Task: estimate the r2SCAN result for YbYV2O8 (space group I-4m2, No. 119).
Answer: mean Bader charge on ytterbium atoms 2.26 e, mean Bader charge on yttrium atoms 2.31 e, mean Bader charge on vanadium atoms 2.27 e and mean Bader charge on oxygen atoms -1.14 e

Q: What does r2SCAN give for CaAg2Zn (space group Pnma, No. 62)?
A: The mean Bader charge on calcium atoms is 1.40 e, the mean Bader charge on silver atoms is -0.65 e and the mean Bader charge on zinc atoms is -0.11 e.

Q: What does r2SCAN give for Ge (space group Pbcm)?
A: The mean Bader charge on germanium atoms is 0.00 e.

Q: What does r2SCAN give for Zn13Al16 (space group I-43m)?
A: The mean Bader charge on zinc atoms is -0.46 e and the mean Bader charge on aluminum atoms is 0.37 e.

Q: What does r2SCAN give for Y6PS5 (space group C2/m)?
A: The mean Bader charge on yttrium atoms is 1.75 e, the mean Bader charge on phosphorus atoms is -2.18 e and the mean Bader charge on sulfur atoms is -1.67 e.

Task: estimate the r2SCAN result for Pd2CuGe (space group Cmcm).
Answer: mean Bader charge on palladium atoms -0.30 e, mean Bader charge on copper atoms 0.19 e and mean Bader charge on germanium atoms 0.40 e

Q: What does r2SCAN+rVV10 give for FeIn2Te4 (space group I-4, No. 82)?
A: The mean Bader charge on iron atoms is 0.73 e, the mean Bader charge on indium atoms is 0.80 e and the mean Bader charge on tellurium atoms is -0.58 e.

Task: estimate the r2SCAN result for Nb4RhPt3 (space group C2/m, No. 12).
Answer: mean Bader charge on niobium atoms 1.11 e, mean Bader charge on rhodium atoms -0.79 e and mean Bader charge on platinum atoms -1.21 e